First-principles data

According to r2SCAN shifted to the HSE06 gap with spin–orbit coupling, AgInSnTe4 (space group I-4, No. 82) has an ordinary refractive index at 589 nm of 3.73 and a refractive index for 589 nm light polarised parallel to the c-axis of 3.74.
At the r2SCAN shifted to the HSE06 gap level, Eu3WO6(BO3) (space group P63) shows an ordinary refractive index at 589 nm of 2.12 and a refractive index for 589 nm light polarised parallel to the c-axis of 2.14.
At the r2SCAN+rVV10 shifted to the HSE06 gap level, Ba2HfTe5Zn (space group Cmc2_1, No. 36) shows a refractive index for 589 nm light polarised parallel to the a-axis of 3.56, a RI at 589 nm (along b) of 3.59 and a refractive index for 589 nm light polarised parallel to the c-axis of 3.26.
At the r2SCAN shifted to the HSE06 gap with spin–orbit coupling level, SeSr5Te4 (space group I4/mmm, No. 139) shows an ordinary refractive index at 589 nm of 2.47 and a refractive index for 589 nm light polarised parallel to the c-axis of 2.46.